{"compound": "ordered Mg0.5Zn0.5Hf2", "space_group": "P4/mmm", "method": "r2SCAN", "resistivity–mean free path product along the worst axis [×10⁻¹⁶ Ω m²]": 26.9}
{"compound": "YNi2Cu10", "space_group": "Fmmm", "method": "r2SCAN", "resistivity–mean free path product along the worst axis [×10⁻¹⁶ Ω m²]": 13.7}
{"compound": "Nb2Rh2Pd", "space_group": "C2/m", "method": "r2SCAN", "resistivity–mean free path product along the worst axis [×10⁻¹⁶ Ω m²]": 11.8}
{"compound": "BaSrAuIn", "space_group": "Amm2", "method": "r2SCAN", "resistivity–mean free path product along the worst axis [×10⁻¹⁶ Ω m²]": 50.3}